DFT-HSE06 run on orthorhombic CuPPtS2 in Cmc21 finished: calculated lowest direct bandgap = 1.26 eV, calculated E_gap with SO coupling = 0.71 eV
r2SCAN + spin-orbit coupling run on tetragonal Au4Mg3Mn in P4/mmm finished: magneto-crystalline anisotropy energy density K_MCA = -2.52 MJ/m³, magnetocrystalline anisotropy (MCA) = -2.2 meV per magnetic atom, spin part of the magnetisation = 0.37 T
DFT-r2SCAN run on tetragonal BaNb4O6 in P4/mmm, T = 300 K finished: cubic anharmonicity of the forces at classical thermal amplitudes as a percentage of the harmonic term = 14, percentage share of four-phonon interactions in the scattering of heat-conducting phonons = 8, percentage contribution of tunneling to thermal conductivity = 2
r2SCAN+rVV10, averaged at 300 K run on rhombohedral FHMg10O11Zn in R-3m finished: mean hole effective mass m_h* = 3.39 m_0
Slack's formula on r2SCAN's elastic constants run on orthorhombic Al4CO4 in Cmc21 finished: lattice thermal conductivity at 300 K from the Slack model = 10.9 W m-1 K-1
DFT-r2SCAN run on tetragonal Ag4CaY3 in P4/mmm finished: spectral width of the hyperbolic regime = 0.00 eV, mean interband ε″ (800–2500 nm) = 29
DFT-r2SCAN run on TaBO4 in I41/amd, at 300 K finished: phonon frequency below which 50% of the heat is carried = 96 cm⁻¹, phonon frequency below which 90% of the heat is carried = 231 cm⁻¹
DFT-HSE06 run on trigonal H6IrLiNa2 in P-3m1 finished: calculated lowest direct bandgap = 4.63 eV, calculated E_gap with SO coupling = 4.27 eV, calculated minimum direct band gap with spin-orbit coupling = 4.37 eV
DFT-r2SCAN run on Hf2N2S in Immm, at 600 K finished: κ_ph = 7.3 W m-1 K-1, κ_L (isotopically pure) = 7.4 W m-1 K-1, κ_ph with boundary scattering for 100 nm grains = 5.0 W m-1 K-1, phonon thermal diffusivity D_ph = 3.1 mm²/s, heat capacity at constant volume (C_v) = 2.33 MJ/(m³ K), heat-capacity-weighted anharmonic linewidth (% of frequency) = 3.5
DFT-r2SCAN run on tetragonal AlRh2Sc in P4/mmm finished: V_zz at the Sc nucleus = 0.62 ×10²¹ V/m², asymmetry parameter of the electric field gradient at Sc = 0.00, absolute value of eQV_zz/h at the scandium nucleus = 3.31 MHz, highest nuclear quadrupole resonance frequency of scandium = 0.709 MHz, V_zz at the Rh nucleus = -6.07 ×10²¹ V/m², asymmetry parameter of the electric field gradient at Rh = 0.46
DFT-r2SCAN run on tetragonal AgBa2O6Pu in I4/m finished: energy above hull (E_hull) = 0.0 meV atom⁻¹, crystal binding energy relative to isolated atoms = 5.22 eV atom⁻¹, ρ = 7.52 g/cc, formation energy per atom including spin-orbit coupling = -2.565 eV atom⁻¹
DFT-HSE06 run on Ga6P2NSb3 in P3m1 (remark: doubtful: it includes the strain energy of another functional's geometry) finished: E_f = -0.09 eV atom⁻¹
r2SCAN+rVV10 with HSE06 band edges run on orthorhombic O5V2 in Cmcm, O vacancy (Vac_O), Wyckoff site 8f, x = 0, y = 0.25, z = 0.57 (remark: further charges may be stable; From another starting structure this defect rearranged the whole cell, so a lower form exists, its energies are upper limits, and its levels may be wrong) finished: (+1/+2) level relative to the valence band maximum = 2.77 eV, (+1/+2) level's depth below the conduction band minimum = 0.93 eV
DFT-r2SCAN run on HfRhPd2 in P4/mmm finished: reflectivity for light of wavelength 450 nm = 59 %, reflectivity for light of wavelength 550 nm = 56 %, reflectivity for light of wavelength 633 nm = 50 %, reflectivity for light of wavelength 650 nm = 49 %
DFT-r2SCAN run on orthorhombic CrPd4Pt3 in Immm (remark: metallic, and in good metals electrons carry most of the heat) finished: bulk-to-shear modulus ratio = 3.15, longitudinal sound velocity v_L = 4.46 km s⁻¹, transverse elastic wave velocity v_t = 2.11 km s⁻¹, mean acoustic wave velocity = 2.37 km s⁻¹, Θ_D = 287 K, theoretical minimum κ_L = 0.80 W m-1 K-1
r2SCAN+U run on cubic FeO6Sr2Zn in Fm-3m finished: DOS at the Fermi level = 0.45 per eV per atom